Simulation summary

compound & symmetry & method & remark & result \\
\hline
cubic In1 Ir2 Zr1 & #225 & DFT (LDA) & - & volume of the conventional unit cell 267.3 Å³; number of atoms in the cell 16 \\
W2TeO9 & Cmmm & PET-OMAD-S (machine-learned potential) & - & volume of the conventional unit cell 365.4 Å³; number of atoms in the cell 24 \\
tetragonal Al8 Hf1 Ir1 Ti1 & #139 & DFT-PBEsol & - & volume of the conventional unit cell 718.6 Å³; number of atoms in the cell 44 \\
Ni7Pd & Fm-3m & DFT-PBE & - & volume of the conventional unit cell (Z = 4) 368.8 Å³ \\
monoclinic Al2 Hf1 Ti2 Zn2 & #10 & DFT-PBEsol & - & volume of the conventional unit cell 111.7 Å³; number of atoms in the cell 7; volume per atom 15.96 Å³ \\
Sc2AuIn8 & P4/mmm & r2SCAN+rVV10 & - & volume of the conventional unit cell 249.9 Å³; number of formula units Z 1 \\
tetragonal Al2 Pd7 Sn1 & #139 & DFT (r2SCAN) & - & volume of the conventional unit cell (20 atoms) 320.8 Å³ \\
In2AlGaSe4 & I-42m & rVV10 & - & volume of the conventional unit cell 428.7 Å³; number of formula units Z 2 \\
La3Ni2Zn2Si4 & Immm & DFT (r2SCAN) & - & volume of the conventional unit cell 427.9 Å³; number of atoms in the cell 22 \\
orthorhombic Al1 Mg6 Sb1 Te7 Zn1 & #31 & r2SCAN+rVV10 & - & volume of the conventional unit cell 1029 Å³; number of formula units Z 2; volume per atom 32.15 Å³ \\
rhombohedral Ge3 N8 Zr3 & #166 & SevenNet-0 (machine-learned potential) & - & volume of the conventional unit cell (hexagonal axes, 42 atoms) 509.4 Å³ \\
tetragonal ordered Sn0.5Si0.5O2 & #82 & rigid-ion Morse (force field) & doubtful & volume of the conventional unit cell (12 atoms) 270.4 Å³ \\
WPtSe4 & P2/m & rVV10 & - & volume of the conventional unit cell 135.6 Å³; number of formula units Z 1 \\
hexagonal Cu1 Rb1 Se1 & #187 & hybrid DFT (HSE06) & - & volume of the conventional unit cell 79.75 Å³; number of atoms in the cell 3 \\
monoclinic Mn1 Nd2 O6 Rh1 & #14 & DFT (r2SCAN) & - & volume of the conventional unit cell (Z = 2) 239.6 Å³ \\
tetragonal Ag1 Cd1 Na1 O4 Si1 & #82 & DFT-PBEsol & - & volume of the conventional unit cell 219.2 Å³; number of atoms in the cell 16 \\
monoclinic Hf2 Se10 Ti2 V1 & #12 & rVV10 & - & volume of the conventional unit cell 705.7 Å³; number of formula units Z 2; volume per atom 23.52 Å³ \\
tetragonal Nb1 Ti3 & #139 & SevenNet-0 (machine-learned potential) & - & volume of the conventional unit cell (8 atoms) 141.1 Å³ \\
tetragonal Al1 Ge1 Sc1 & #139 & PET-OMat-S (machine-learned potential) & - & volume of the conventional unit cell 218.9 Å³; number of atoms in the cell 12 \\
BiNbC2 & P63mc & PBE+D3(BJ) & - & volume of the conventional unit cell (8 atoms) 147.9 Å³ \\
ZrNiSn half-Heusler & - & MACE-MPA-0+D3(BJ) (machine-learned potential) & - & volume of the conventional unit cell (Z = 4) 225.5 Å³; volume per atom 18.79 Å³ \\
HfVGa & P4/nmm & PET-MAD-S 1.6 (machine-learned potential) & - & volume of the conventional unit cell (6 atoms) 100.5 Å³ \\
triclinic La11 O26 V4 & #2 & DFT (r2SCAN) & - & volume of the conventional unit cell 657.2 Å³; number of atoms in the cell 41; volume per atom 16.03 Å³ \\
monoclinic F5 Fe1 Li2 & #15 & PBE+U & - & volume of the conventional unit cell (32 atoms) 352.3 Å³ \\